{"compound": "Rh2Te", "space_group": "P-62m", "method": "r2SCAN", "average net Bader charge per Rh atom [e]": -0.18, "average net Bader charge per Te atom [e]": 0.35}
{"compound": "K3OI", "space_group": "Pm-3m", "system": "F on O's site", "method": "r2SCAN+rVV10 with HSE06 band edges", "remark": "further charges may be stable", "(0/+1) defect level above the top of the valence band [eV]": 2.30, "(0/+1) defect level below the bottom of the conduction band [eV]": 0.08}
{"compound": "V6IrCo", "space_group": "Pm-3", "method": "PBEsol", "volume per atom [A^3/atom]": 12.7}
{"compound": "C15H15NO", "space_group": "P2_1", "method": "r2SCAN+rVV10", "VB1–VB2 splitting [eV]": 0.00}
{"compound": "MgSb2H4F16", "space_group": "P-1", "method": "r2SCAN+rVV10", "effective mass of holes at 15° to the ac-plane normal [m₀]": 15, "hole effective mass m_h* at 24° from [100] [m₀]": 31, "hole mass 13° off [101] [m₀]": 46}
{"compound": "Ca2V2O7", "space_group": "C2/m", "system": "calcium interstitial (Ca_{i})", "method": "r2SCAN with HSE06 band edges", "number of unpaired electrons (q = +2)": 0.00, "number of unpaired electrons (q = +1)": 1}
{"compound": "KNb5O8", "space_group": "P4/m", "method": "HSE06", "theoretical band gap [eV]": 0.00}
{"compound": "Nb2Fe3Si", "space_group": "P6_3/mmc", "method": "r2SCAN", "bulk elastic modulus [GPa]": 179}
{"compound": "Fe–Ta–B metallic glass (64 at.% Fe, 12 at.% Ta and 24 at.% B)", "method": "r2SCAN", "remark": "a learned potential made the glass", "mass density (ρ) [g/cm3]": 9.089, "mean coordination number ⟨r⟩": 11.94, "average bond length [Å]": 2.492, "E_form [eV/atom]": -0.002}
{"compound": "(10-11)-oriented β-MoSi2 surface", "space_group": "P6_222", "system": "a half layer of Si termination above Si", "method": "r2SCAN", "mean in-plane tensile surface stress [N/m]": 2.6}
{"compound": "ScMn2Ni9", "space_group": "P4/mmm", "method": "r2SCAN", "EFG tensor eigenvalue V_zz for Sc [×10²¹ V/m²]": -0.05, "asymmetry parameter η of the Sc EFG tensor": 0.00, "magnitude of the Sc quadrupole coupling constant [MHz]": 0.268, "maximum scandium nuclear quadrupole resonance (NQR) frequency [MHz]": 0.058, "EFG tensor eigenvalue V_zz for Mn [×10²¹ V/m²]": -0.37, "asymmetry parameter η of the Mn EFG tensor": 0.00}
{"compound": "C7H5FO3", "space_group": "P2_1/c", "method": "HSE06", "theoretical band gap [eV]": 3.75}